DFT results

1. Ga7AlO12 [P-1], Pm on Ga's site, site 2i at 0.28 0.04 0.04: r²SCAN with HSE06 band edges ZPL position for electron capture by a center of charge +1 3.55 eV, lattice relaxation energy for electron capture by the +1 charge state 1.14 eV, mean phonon energy ħω for electron capture at q = +1 59 meV, lower bound on the Huang–Rhys factor S for electron capture in charge state +1 19.3, classical barrier for nonradiative electron capture in the +1 charge state 1.26 eV, peak photon energy emitted if electron capture by the +1 charge state is radiative 2.40 eV
2. CaTe2O5 [P21/c], Ni on Te's site, site 4e at 0.35 0.14 0.49: r²SCAN with HSE06 band edges zero-phonon line for hole capture in charge state -2 2.37 eV, relaxation energy for hole capture in charge state -2 1.10 eV, average phonon energy for hole capture in charge state -2 49 meV, lower limit of the Huang-Rhys parameter for hole capture at q = -2 22.5, classical barrier for nonradiative hole capture in charge state -2 0.37 eV, emission peak energy for radiative hole capture in charge state -2 1.27 eV
3. La4Bi2S9 [Pnma], S on Bi's site, site 4c at 0.06 0.25 0.57: r²SCAN+rVV10 with HSE06 band edges ZPL position for electron capture by a center of charge +1 0.89 eV, classical barrier for nonradiative electron capture in the +1 charge state 0.00 eV
4. Cu2MgSiSe4 [Pmn21], N on Se's site, site 2a at 0 0.7 0.34: DD-RSH-CAM (remark: further charges may be stable) ZPL position for electron capture by a center of charge 0 1.68 eV, lattice relaxation energy for electron capture by the 0 charge state 0.26 eV, mean phonon energy ħω for electron capture at q = 0 60 meV, classical barrier for nonradiative electron capture in the 0 charge state 1.94 eV, peak photon energy emitted if electron capture by the 0 charge state is radiative 1.42 eV, FWHM at room temperature of the luminescence from electron capture by a centre of charge 0 0.32 eV
5. trigonal LiNbO3, ruthenium atom occupying a niobium lattice site (RuNb): HSE06 (remark: further charges may be stable) zero-phonon line for hole capture in charge state -1 2.89 eV, relaxation energy for hole capture in charge state -1 0.87 eV, average phonon energy for hole capture in charge state -1 84 meV, lower limit of the Huang-Rhys parameter for hole capture at q = -1 10.2, classical barrier for nonradiative hole capture in charge state -1 1.18 eV, emission peak energy for radiative hole capture in charge state -1 2.02 eV
6. CuAlS2 [P-4m2], Gd on Cu's site: r²SCAN with HSE06 band edges (remark: further charges may be stable) zero-phonon line for hole capture in charge state 0 1.44 eV, relaxation energy for hole capture in charge state 0 0.70 eV, average phonon energy for hole capture in charge state 0 30 meV, classical barrier for nonradiative hole capture in charge state 0 0.20 eV, emission peak energy for radiative hole capture in charge state 0 0.75 eV, emission linewidth at room temperature for hole capture by the 0 charge state 0.47 eV
7. sulvanite Cu3VS4, iron atom occupying a copper lattice site (Fe_{Cu}): r²SCAN with HSE06 band edges ZPL position for electron capture by a center of charge +1 1.77 eV, lattice relaxation energy for electron capture by the +1 charge state 0.03 eV, peak photon energy emitted if electron capture by the +1 charge state is radiative 1.74 eV, FWHM at room temperature of the luminescence from electron capture by a centre of charge +1 0.09 eV
8. Bi1 Mg1 Sb1 Sr2 [Cmc2_1, No. 36], carbon atom occupying an antimony lattice site (CSb): r²SCAN+rVV10 with HSE06 band edges ZPL position for electron capture by a center of charge 0 0.68 eV, lattice relaxation energy for electron capture by the 0 charge state 0.31 eV, mean phonon energy ħω for electron capture at q = 0 20 meV, lower bound on the Huang–Rhys factor S for electron capture in charge state 0 15.9, classical barrier for nonradiative electron capture in the 0 charge state 0.11 eV, peak photon energy emitted if electron capture by the 0 charge state is radiative 0.37 eV
9. B2 O6 Ti1 Zn1 [P2_1/c, No. 14], interstitial oxygen (O_{i}): r²SCAN with HSE06 band edges ZPL position for electron capture by a center of charge -1 2.34 eV, lattice relaxation energy for electron capture by the -1 charge state 1.29 eV, mean phonon energy ħω for electron capture at q = -1 91 meV, lower bound on the Huang–Rhys factor S for electron capture in charge state -1 14.1, classical barrier for nonradiative electron capture in the -1 charge state 0.21 eV, peak photon energy emitted if electron capture by the -1 charge state is radiative 1.05 eV
10. Mo3 O12 Y2 [P-42_1m, No. 113], europium atom occupying an yttrium lattice site (EuY): r²SCAN with HSE06 band edges zero-phonon line for hole capture in charge state -1 3.63 eV, relaxation energy for hole capture in charge state -1 0.54 eV, average phonon energy for hole capture in charge state -1 75 meV, lower limit of the Huang-Rhys parameter for hole capture at q = -1 7.1, classical barrier for nonradiative hole capture in charge state -1 4.46 eV, emission peak energy for radiative hole capture in charge state -1 3.09 eV
11. Al2 Mg3 O12 Si3 [Ia-3d, No. 230], cerium atom occupying a magnesium lattice site (CeMg): r²SCAN with HSE06 band edges ZPL position for electron capture by a center of charge +2 3.94 eV, lattice relaxation energy for electron capture by the +2 charge state 1.09 eV, mean phonon energy ħω for electron capture at q = +2 90 meV, lower bound on the Huang–Rhys factor S for electron capture in charge state +2 12.2, classical barrier for nonradiative electron capture in the +2 charge state 1.85 eV, peak photon energy emitted if electron capture by the +2 charge state is radiative 2.85 eV
12. tungstenite (WS2) [P6_3/mmc, No. 194], interstitial hydrogen atom (H_{i}): r²SCAN+rVV10 with HSE06 band edges zero-phonon line for hole capture in charge state 0 1.01 eV, relaxation energy for hole capture in charge state 0 0.42 eV, average phonon energy for hole capture in charge state 0 47 meV, classical barrier for nonradiative hole capture in charge state 0 0.21 eV, emission peak energy for radiative hole capture in charge state 0 0.60 eV, emission linewidth at room temperature for hole capture by the 0 charge state 0.39 eV
13. Y3BiO3 [C2/m], Cl on O's site, site 4i at 0.06 0 0.19: r²SCAN with HSE06 band edges ZPL position for electron capture by a center of charge 0 0.39 eV, lattice relaxation energy for electron capture by the 0 charge state 0.33 eV, mean phonon energy ħω for electron capture at q = 0 25 meV, lower bound on the Huang–Rhys factor S for electron capture in charge state 0 13.0, classical barrier for nonradiative electron capture in the 0 charge state 0.00 eV
14. Ca1 F2 [Pnma, No. 62], magnesium atom occupying a calcium lattice site (MgCa): r²SCAN with HSE06 band edges (remark: further charges may be stable) ZPL position for electron capture by a center of charge +1 7.82 eV, lattice relaxation energy for electron capture by the +1 charge state 2.85 eV, mean phonon energy ħω for electron capture at q = +1 53 meV, lower bound on the Huang–Rhys factor S for electron capture in charge state +1 53.2, classical barrier for nonradiative electron capture in the +1 charge state 2.18 eV, peak photon energy emitted if electron capture by the +1 charge state is radiative 4.98 eV
15. CdZn3Se4 [P-4m2], Se on Zn's site, site 1d at 0 0 0.5: r²SCAN+rVV10 with HSE06 band edges ZPL position for electron capture by a center of charge +1 1.48 eV, lattice relaxation energy for electron capture by the +1 charge state 0.42 eV, mean phonon energy ħω for electron capture at q = +1 22 meV, lower bound on the Huang–Rhys factor S for electron capture in charge state +1 19.2, classical barrier for nonradiative electron capture in the +1 charge state 0.67 eV, peak photon energy emitted if electron capture by the +1 charge state is radiative 1.06 eV
16. Ba3 Na1 O6 Ta1 [R-3c, No. 167], titanium atom occupying a tantalum lattice site (TiTa): r²SCAN with HSE06 band edges ZPL position for electron capture by a center of charge 0 3.74 eV, lattice relaxation energy for electron capture by the 0 charge state 1.02 eV, mean phonon energy ħω for electron capture at q = 0 51 meV, lower bound on the Huang–Rhys factor S for electron capture in charge state 0 19.8, classical barrier for nonradiative electron capture in the 0 charge state 1.82 eV, peak photon energy emitted if electron capture by the 0 charge state is radiative 2.72 eV
17. Be1 Te4 Zn3 [I-42m, No. 121], promethium atom occupying a zinc lattice site (PmZn), Wyckoff position 2a (0, 0, 0): r²SCAN+rVV10 with HSE06 band edges zero-phonon line for hole capture in charge state 0 1.90 eV, relaxation energy for hole capture in charge state 0 0.32 eV, average phonon energy for hole capture in charge state 0 17 meV, classical barrier for nonradiative hole capture in charge state 0 1.91 eV, emission peak energy for radiative hole capture in charge state 0 1.57 eV, emission linewidth at room temperature for hole capture by the 0 charge state 0.31 eV
18. 3C-SiC, silicon vacancy defect (VSi): HSE06 zero-phonon line for hole capture in charge state +1 1.39 eV, relaxation energy for hole capture in charge state +1 0.37 eV, emission peak energy for radiative hole capture in charge state +1 1.02 eV, emission linewidth at room temperature for hole capture by the +1 charge state 0.43 eV
19. Cd1 Cu2 S4 Si1 [Pmn2_1, No. 31], sulfur vacancy defect (VS), 4b site (0.22, 0.84, 0.87): r²SCAN with HSE06 band edges zero-phonon line for hole capture in charge state -1 1.95 eV, relaxation energy for hole capture in charge state -1 0.52 eV, emission peak energy for radiative hole capture in charge state -1 1.42 eV, emission linewidth at room temperature for hole capture by the -1 charge state 0.40 eV
20. Ba2 Bi2 O7 [Imma, No. 74], interstitial oxygen (O_{i}): r²SCAN with HSE06 band edges zero-phonon line for hole capture in charge state 0 0.93 eV, relaxation energy for hole capture in charge state 0 0.43 eV, classical barrier for nonradiative hole capture in charge state 0 0.15 eV, emission peak energy for radiative hole capture in charge state 0 0.50 eV
21. scheelite-type BaMoO4 [I4_1/a, No. 88], nitrogen atom occupying an oxygen lattice site (NO): r²SCAN with HSE06 band edges ZPL position for electron capture by a center of charge 0 3.03 eV, lattice relaxation energy for electron capture by the 0 charge state 0.96 eV, mean phonon energy ħω for electron capture at q = 0 73 meV, peak photon energy emitted if electron capture by the 0 charge state is radiative 2.07 eV, FWHM at room temperature of the luminescence from electron capture by a centre of charge 0 0.66 eV
22. Na2HgO2 [I4/mmm], O vacancy: r²SCAN with HSE06 band edges (remark: further charges may be stable) ZPL position for electron capture by a center of charge +1 1.83 eV, lattice relaxation energy for electron capture by the +1 charge state 0.52 eV, mean phonon energy ħω for electron capture at q = +1 39 meV, lower bound on the Huang–Rhys factor S for electron capture in charge state +1 13.3, classical barrier for nonradiative electron capture in the +1 charge state 0.83 eV, peak photon energy emitted if electron capture by the +1 charge state is radiative 1.31 eV
23. sinoite (Si2ON2), interstitial titanium atom (Ti_{i}): DD-RSH-CAM zero-phonon line for hole capture in charge state +1 4.99 eV, relaxation energy for hole capture in charge state +1 0.84 eV, average phonon energy for hole capture in charge state +1 83 meV, lower limit of the Huang-Rhys parameter for hole capture at q = +1 10.1, classical barrier for nonradiative hole capture in charge state +1 5.13 eV, emission peak energy for radiative hole capture in charge state +1 4.15 eV
24. rhombohedral BaTiO3 [R3m, No. 160], lanthanum atom occupying a titanium lattice site (LaTi): DD-RSH-CAM (remark: further charges may be stable) ZPL position for electron capture by a center of charge 0 3.91 eV, lattice relaxation energy for electron capture by the 0 charge state 1.31 eV, mean phonon energy ħω for electron capture at q = 0 53 meV, lower bound on the Huang–Rhys factor S for electron capture in charge state 0 24.6, classical barrier for nonradiative electron capture in the 0 charge state 1.29 eV, peak photon energy emitted if electron capture by the 0 charge state is radiative 2.60 eV
25. Ag1 Ga1 S5 Zn3 [P1, No. 1], fluorine atom occupying a sulfur lattice site (FS), Wyckoff position 1a (0.1, 0.13, 0.4): r²SCAN with HSE06 band edges zero-phonon line for hole capture in charge state -1 1.68 eV, relaxation energy for hole capture in charge state -1 0.63 eV, average phonon energy for hole capture in charge state -1 22 meV, lower limit of the Huang-Rhys parameter for hole capture at q = -1 28.9, classical barrier for nonradiative hole capture in charge state -1 0.44 eV, emission peak energy for radiative hole capture in charge state -1 1.05 eV
26. Al2 Ge1 N4 Zn1 [I-42m, No. 121], nickel atom occupying a zinc lattice site (NiZn): r²SCAN with HSE06 band edges (remark: further charges may be stable) ZPL position for electron capture by a center of charge +1 2.80 eV, lattice relaxation energy for electron capture by the +1 charge state 0.44 eV, mean phonon energy ħω for electron capture at q = +1 80 meV, lower bound on the Huang–Rhys factor S for electron capture in charge state +1 5.5, classical barrier for nonradiative electron capture in the +1 charge state 3.18 eV, peak photon energy emitted if electron capture by the +1 charge state is radiative 2.36 eV
27. AgBi4F13 [I-4], interstitial Bi: r²SCAN with HSE06 band edges (remark: further charges may be stable) zero-phonon line for hole capture in charge state +2 3.05 eV, relaxation energy for hole capture in charge state +2 1.36 eV, average phonon energy for hole capture in charge state +2 35 meV, lower limit of the Huang-Rhys parameter for hole capture at q = +2 39.0, emission peak energy for radiative hole capture in charge state +2 1.70 eV
28. Ag2CdSiTeSe3 [Cm], Si vacancy: r²SCAN+rVV10 with HSE06 band edges ZPL position for electron capture by a center of charge +2 0.78 eV, lattice relaxation energy for electron capture by the +2 charge state 0.49 eV, mean phonon energy ħω for electron capture at q = +2 16 meV, lower bound on the Huang–Rhys factor S for electron capture in charge state +2 31.0, classical barrier for nonradiative electron capture in the +2 charge state 0.04 eV
29. Cd1 Mg2 S3 [Fdd2, No. 43], sulfur-on-cadmium antisite defect (SCd): r²SCAN with HSE06 band edges zero-phonon line for hole capture in charge state -1 2.31 eV, relaxation energy for hole capture in charge state -1 1.05 eV, average phonon energy for hole capture in charge state -1 20 meV, lower limit of the Huang-Rhys parameter for hole capture at q = -1 52.7, classical barrier for nonradiative hole capture in charge state -1 0.38 eV, emission peak energy for radiative hole capture in charge state -1 1.26 eV
30. Bi4 O11 V2 [P-1, No. 2], molybdenum atom occupying a vanadium lattice site (Mo_{V}): r²SCAN with HSE06 band edges (remark: further charges may be stable) zero-phonon line for hole capture in charge state 0 2.68 eV, relaxation energy for hole capture in charge state 0 0.69 eV, average phonon energy for hole capture in charge state 0 77 meV, lower limit of the Huang-Rhys parameter for hole capture at q = 0 9.0, classical barrier for nonradiative hole capture in charge state 0 1.44 eV, emission peak energy for radiative hole capture in charge state 0 1.99 eV
31. H2 O2 Sr1 [Pnma, No. 62], strontium vacancy defect (VSr): r²SCAN with HSE06 band edges (remark: further charges may be stable) ZPL position for electron capture by a center of charge -1 3.38 eV, lattice relaxation energy for electron capture by the -1 charge state 1.69 eV, mean phonon energy ħω for electron capture at q = -1 94 meV, classical barrier for nonradiative electron capture in the -1 charge state 0.42 eV, peak photon energy emitted if electron capture by the -1 charge state is radiative 1.69 eV, FWHM at room temperature of the luminescence from electron capture by a centre of charge -1 0.96 eV
32. Al4 O7 Sn1 [Pmn2_1, No. 31], fluorine atom occupying an oxygen lattice site (FO), 4b site (0.15, 0.2, 0.66): r²SCAN with HSE06 band edges zero-phonon line for hole capture in charge state 0 3.68 eV, relaxation energy for hole capture in charge state 0 1.60 eV, average phonon energy for hole capture in charge state 0 46 meV, lower limit of the Huang-Rhys parameter for hole capture at q = 0 35.2, classical barrier for nonradiative hole capture in charge state 0 0.68 eV, emission peak energy for radiative hole capture in charge state 0 2.08 eV